Simulation summary

compound	space group	system	method	remark	result	expt.
hexagonal In1 Pd1 Sc1	P6̄2m	-	r2SCAN with the coupling to phonons	-	Sommerfeld coefficient γ in r2SCAN, with any correction for spin-orbit coupling 6.26 mJ/(mol K²)	-
hexagonal B1 Ba3 O3 P1	P6₃/mmc	-	DFT-HSE06	-	computed band gap 2.27 eV	-
Pb3SeTe2	Cmmm	at 8 GPa	TASK	-	density of states within about 0.2 eV of the Fermi level 0.383 states/eV per atom	-
triclinic Ba1 La12 Mo1 O24 Sn2	P1̄	-	DFT-r2SCAN	the magnetic order is undecided	net magnetic moment 0.10 μB per atom	-
orthorhombic Ba1 N2 V1	Cmce	-	DFT-HSE06	-	computed least direct gap 1.31 eV; computed band gap with spin-orbit coupling 1.20 eV	-
orthorhombic Ge2 Ir1 Tb1	Immm	(103)-oriented surface, TbGe₂-terminated, with 2 Ge beneath	DFT-r2SCAN	-	surface energy 1.21 J/m²	-
GaAs(110) contacted by Ho	-	-	r2SCAN with HSE06 band edges	this method failed a lab check: a barrier's change between two contacts on one III–V crystal; this method failed a lab check: a barrier's change between two nitrides or other such compounds on Si or Ge; 4f levels left out	electron barrier 0.67 eV; hole barrier 0.56 eV	Ho on GaAs: Schottky barrier for electrons 0.74 eV (film, 1e+16 carriers per cm³, MOCVD-grown GaAs, metal deposited in UHV, I-V)
orthorhombic F6 Fe1 Zr1	Immm	-	DFT-HSE06	-	computed band gap 3.78 eV	-